Computed values

Q: What does DFT (r2SCAN) give for Nb₂V₄C₃P₃ [#15]?
A: The energy above the hull (EAH) is 48 meV/atom, the cohesive energy is 6.16 eV per atom, the density of states at the Fermi level is 0.43 per eV per atom, the unrenormalized Sommerfeld coefficient γ0 is 12.2 mJ/(mol K²) and the D_calc is 6.01 g/cm^3.

Q: What does DFT (r2SCAN) give for Cs₃RbZn₂F₉ [#164]?
A: The energy above the hull (EAH) is 27 meV/atom, the cohesive energy is 3.57 eV per atom, the density of states at the Fermi level is 0.30 per eV per atom, the unrenormalized Sommerfeld coefficient γ0 is 10.6 mJ/(mol K²) and the D_calc is 4.94 g/cm^3.

Q: What does DFT (r2SCAN) give for Sc₆GeAs₃S₂ [#12]?
A: The energy above the hull (EAH) is 13 meV/atom, the cohesive energy is 5.22 eV per atom, the density of states at the Fermi level is 0.21 per eV per atom, the unrenormalized Sommerfeld coefficient γ0 is 5.9 mJ/(mol K²) and the D_calc is 4.43 g/cm^3.

Task: estimate the DFT (r2SCAN) result for AgAuAl [#107].
Answer: energy above the hull (EAH) 78 meV/atom, cohesive energy 3.49 eV per atom, density of states at the Fermi level 0.23 per eV per atom, unrenormalized Sommerfeld coefficient γ0 1.65 mJ/(mol K²), D_calc 11.2 g/cm^3 and ΔHf (incl. SOC) -0.212 eV per atom

Q: What does r²SCAN+rVV10 give for AgV₂S₄ [#156]?
A: The energy above the hull (EAH) is 36 meV/atom, the cohesive energy is 4.52 eV per atom, the density of states at the Fermi level is 0.30 per eV per atom, the unrenormalized Sommerfeld coefficient γ0 is 4.97 mJ/(mol K²) and the D_calc is 4.72 g/cm^3.

Task: estimate the DFT (r2SCAN) result for Nb₆PtC₄ [#63].
Answer: energy above the hull (EAH) 30 meV/atom, cohesive energy 7.46 eV per atom, density of states at the Fermi level 0.42 per eV per atom, unrenormalized Sommerfeld coefficient γ0 10.9 mJ/(mol K²), D_calc 9.18 g/cm^3 and ΔHf (incl. SOC) -0.666 eV per atom

Task: estimate the DFT (r2SCAN) result for LaYRu₄P₄ [#123].
Answer: energy above the hull (EAH) 0.0 meV/atom, cohesive energy 5.82 eV per atom, density of states at the Fermi level 0.37 per eV per atom, unrenormalized Sommerfeld coefficient γ0 8.7 mJ/(mol K²) and D_calc 7.52 g/cm^3

Task: estimate the DFT (r2SCAN) result for YNi₆Pt₆ [#71].
Answer: energy above the hull (EAH) 46 meV/atom, cohesive energy 5.44 eV per atom, density of states at the Fermi level 0.75 per eV per atom, unrenormalized Sommerfeld coefficient γ0 22.9 mJ/(mol K²), D_calc 14.58 g/cm^3 and ΔHf (incl. SOC) -0.335 eV per atom

Q: What does DFT (r2SCAN) give for Mg₂Rh₃Ga₅ [#15]?
A: The energy above the hull (EAH) is 90 meV/atom, the cohesive energy is 3.91 eV per atom, the density of states at the Fermi level is 0.36 per eV per atom, the unrenormalized Sommerfeld coefficient γ0 is 8.4 mJ/(mol K²) and the D_calc is 7.43 g/cm^3.

Q: What does DFT (r2SCAN) give for Ti₃RhPd₂ [#47]?
A: The energy above the hull (EAH) is 53 meV/atom, the cohesive energy is 5.22 eV per atom, the density of states at the Fermi level is 0.86 per eV per atom, the unrenormalized Sommerfeld coefficient γ0 is 12.12 mJ/(mol K²) and the D_calc is 8.36 g/cm^3.

Q: What does DFT (r2SCAN) give for LaPd₂Si [#63]?
A: The energy above the hull (EAH) is 80 meV/atom, the cohesive energy is 5.07 eV per atom, the density of states at the Fermi level is 0.59 per eV per atom, the unrenormalized Sommerfeld coefficient γ0 is 5.56 mJ/(mol K²) and the D_calc is 8.08 g/cm^3.

Q: What does DFT (r2SCAN) give for YPd₄Si₂ [#136]?
A: The energy above the hull (EAH) is 32 meV/atom, the cohesive energy is 5.13 eV per atom, the density of states at the Fermi level is 0.45 per eV per atom, the unrenormalized Sommerfeld coefficient γ0 is 7.35 mJ/(mol K²) and the D_calc is 8.33 g/cm^3.

Q: What does DFT (r2SCAN) give for V₃C [#59]?
A: The energy above the hull (EAH) is 60 meV/atom, the cohesive energy is 5.78 eV per atom, the density of states at the Fermi level is 0.56 per eV per atom, the unrenormalized Sommerfeld coefficient γ0 is 5.32 mJ/(mol K²) and the D_calc is 5.94 g/cm^3.

Q: What does DFT (r2SCAN) give for Ca₂Pd₂Ge₃ [#63]?
A: The energy above the hull (EAH) is 32 meV/atom, the cohesive energy is 4.16 eV per atom, the density of states at the Fermi level is 0.30 per eV per atom, the unrenormalized Sommerfeld coefficient γ0 is 4.97 mJ/(mol K²) and the D_calc is 6.18 g/cm^3.

Q: What does DFT (r2SCAN) give for Y₃Ir₆P₅ [#59]?
A: The energy above the hull (EAH) is 86 meV/atom, the cohesive energy is 6.22 eV per atom, the density of states at the Fermi level is 0.33 per eV per atom, the unrenormalized Sommerfeld coefficient γ0 is 10.9 mJ/(mol K²), the D_calc is 11.43 g/cm^3 and the ΔHf (incl. SOC) is -1.055 eV per atom.

Task: estimate the r²SCAN+rVV10 result for Cu₃Te₈ [#148].
Answer: energy above the hull (EAH) 64 meV/atom, cohesive energy 2.92 eV per atom, density of states at the Fermi level 0.67 per eV per atom, unrenormalized Sommerfeld coefficient γ0 17.5 mJ/(mol K²), D_calc 7.32 g/cm^3 and ΔHf (incl. SOC) 0.024 eV per atom

Q: What does DFT (r2SCAN) give for YMn₂PN [#63]?
A: The energy above the hull (EAH) is 0.0 meV/atom, the cohesive energy is 4.87 eV per atom, the density of states at the Fermi level is 0.42 per eV per atom, the unrenormalized Sommerfeld coefficient γ0 is 4.95 mJ/(mol K²) and the D_calc is 5.81 g/cm^3.

Q: What does DFT (r2SCAN) give for Ti₂NiPt [#59]?
A: The energy above the hull (EAH) is 45 meV/atom, the cohesive energy is 5.61 eV per atom, the density of states at the Fermi level is 0.42 per eV per atom, the unrenormalized Sommerfeld coefficient γ0 is 3.96 mJ/(mol K²), the D_calc is 9.73 g/cm^3 and the ΔHf (incl. SOC) is -0.689 eV per atom.

Task: estimate the DFT (r2SCAN) result for LuY₃S₄ [#12].
Answer: energy above the hull (EAH) 2 meV/atom, cohesive energy 5.78 eV per atom, density of states at the Fermi level 0.44 per eV per atom, unrenormalized Sommerfeld coefficient γ0 8.24 mJ/(mol K²) and D_calc 5.73 g/cm^3

Task: estimate the DFT (r2SCAN) result for Sc₃Ni₆In₂ [#229].
Answer: energy above the hull (EAH) 78 meV/atom, cohesive energy 4.47 eV per atom, density of states at the Fermi level 0.59 per eV per atom, unrenormalized Sommerfeld coefficient γ0 15.2 mJ/(mol K²) and D_calc 6.94 g/cm^3

Task: estimate the DFT (r2SCAN) result for Nb₁₁W [#71].
Answer: energy above the hull (EAH) 5 meV/atom, cohesive energy 6.56 eV per atom, density of states at the Fermi level 1.23 per eV per atom, unrenormalized Sommerfeld coefficient γ0 34.7 mJ/(mol K²), D_calc 9.37 g/cm^3 and ΔHf (incl. SOC) -0.002 eV per atom

Q: What does r²SCAN+rVV10 give for Li₃CeTh₂Te₆ [#12]?
A: The energy above the hull (EAH) is 63 meV/atom, the cohesive energy is 4.41 eV per atom, the density of states at the Fermi level is 0.67 per eV per atom, the unrenormalized Sommerfeld coefficient γ0 is 19.0 mJ/(mol K²), the D_calc is 6.50 g/cm^3 and the ΔHf (incl. SOC) is -1.337 eV per atom.

Q: What does DFT (r2SCAN) give for La2Ni3AgSb4 [P-4m2]?
A: The energy above the hull (EAH) is 44 meV/atom, the cohesive energy is 4.17 eV per atom, the density of states at the Fermi level is 0.35 per eV per atom, the unrenormalized Sommerfeld coefficient γ0 is 8.4 mJ/(mol K²), the D_calc is 8.16 g/cm^3 and the ΔHf (incl. SOC) is -0.682 eV per atom.

Task: estimate the DFT (r2SCAN) result for SrCaGa2Si2 [P63/mmc].
Answer: energy above the hull (EAH) 7 meV/atom, cohesive energy 3.69 eV per atom, density of states at the Fermi level 0.34 per eV per atom, unrenormalized Sommerfeld coefficient γ0 4.80 mJ/(mol K²) and D_calc 3.94 g/cm^3

Task: estimate the DFT (r2SCAN) result for ZnMnSnS₄ [#74].
Answer: energy above the hull (EAH) 41 meV/atom, cohesive energy 3.60 eV per atom, density of states at the Fermi level 0.06 per eV per atom, unrenormalized Sommerfeld coefficient γ0 0.91 mJ/(mol K²), D_calc 4.25 g/cm^3 and ΔHf (incl. SOC) -0.768 eV per atom

Q: What does r²SCAN+rVV10 give for Ba₆AsS₂Cl₃ [#12]?
A: The energy above the hull (EAH) is 2 meV/atom, the cohesive energy is 4.47 eV per atom, the density of states at the Fermi level is 0.34 per eV per atom, the unrenormalized Sommerfeld coefficient γ0 is 9.6 mJ/(mol K²) and the D_calc is 4.50 g/cm^3.

Q: What does DFT (r2SCAN) give for La4NiAg3 [P4/mmm]?
A: The energy above the hull (EAH) is 38 meV/atom, the cohesive energy is 3.86 eV per atom, the density of states at the Fermi level is 0.92 per eV per atom, the unrenormalized Sommerfeld coefficient γ0 is 17.36 mJ/(mol K²) and the D_calc is 7.44 g/cm^3.

Task: estimate the DFT (r2SCAN) result for NiPd₉Pt₂ [#123].
Answer: energy above the hull (EAH) 34 meV/atom, cohesive energy 4.42 eV per atom, density of states at the Fermi level 1.25 per eV per atom, unrenormalized Sommerfeld coefficient γ0 35.5 mJ/(mol K²), D_calc 13.24 g/cm^3 and ΔHf (incl. SOC) -0.007 eV per atom

Task: estimate the DFT (r2SCAN) result for Ni₁₅ZnSi₄ [#123].
Answer: energy above the hull (EAH) 5 meV/atom, cohesive energy 4.87 eV per atom, density of states at the Fermi level 0.54 per eV per atom, unrenormalized Sommerfeld coefficient γ0 25.4 mJ/(mol K²) and D_calc 8.35 g/cm^3

Task: estimate the DFT (r2SCAN) result for SrMg2CoGa [P4/mmm].
Answer: energy above the hull (EAH) 147 meV/atom, cohesive energy 2.64 eV per atom, density of states at the Fermi level 0.35 per eV per atom, unrenormalized Sommerfeld coefficient γ0 4.15 mJ/(mol K²) and D_calc 3.91 g/cm^3

Task: estimate the DFT (r2SCAN) result for W2Mo5Cr [P2/m].
Answer: energy above the hull (EAH) 72 meV/atom, cohesive energy 5.88 eV per atom, density of states at the Fermi level 0.43 per eV per atom, unrenormalized Sommerfeld coefficient γ0 8.16 mJ/(mol K²), D_calc 12.2 g/cm^3 and ΔHf (incl. SOC) 0.073 eV per atom

Q: What does DFT (r2SCAN) give for Ca₂Ni₄PtAs₃ [#115]?
A: The energy above the hull (EAH) is 83 meV/atom, the cohesive energy is 4.35 eV per atom, the density of states at the Fermi level is 0.70 per eV per atom, the unrenormalized Sommerfeld coefficient γ0 is 16.4 mJ/(mol K²), the D_calc is 7.56 g/cm^3 and the ΔHf (incl. SOC) is -0.641 eV per atom.